Simulation summary

Within r²SCAN, zinc-blende BN is found to have an onset of strong absorption (10 per μm) of 9.544 eV, a reflectance at 589 nm of 12.73 %, a refractive index at 589 nm of 2.110, an extinction coefficient at 589 nm of 0.000, a refractive index at 193 nm of 2.335 and an extinction coefficient at 193 nm of 0.000. In experiments on it, the refractive index is 2.117 (cubic (zincblende), at 589 nm, 300 K).
Pb2ZnGe2O7 (P-421m) (at 3 GPa) was studied in GGA-PBEsol, where its onset of strong absorption (10 per μm) equals 3.616 eV, its reflectance at 589 nm equals 15.56 %, its refractive index at 589 nm equals 2.303, its extinction coefficient at 589 nm equals 0.001, its refractive index at 193 nm equals 1.969 and its extinction coefficient at 193 nm equals 1.125.